{"compound": "B1 NaI", "lab value": "zone-centre TO phonon = 117 cm⁻¹ (infrared reflectivity oscillator fit)", "method": "SCAN", "Γ-point TO mode frequency [cm-1]": 119}
{"compound": "trigonal BiTeI", "space_group": "P3m1", "method": "r2SCAN+D3", "remark": "the highest polar mode's", "Γ-point TO mode frequency [cm-1]": 153}
{"compound": "cubic SrF2", "lab value": "zone-centre TO phonon = 224 cm⁻¹ (fluorite, 100 K)", "method": "revPBE+D3", "Γ-point TO mode frequency [cm-1]": 196}
{"compound": "rock-salt EuTe", "space_group": "Fm-3m", "lab value": "zone-centre TO phonon = 102.3 cm⁻¹ (IR measurements)", "method": "PBE0", "Γ-point TO mode frequency [cm-1]": 101}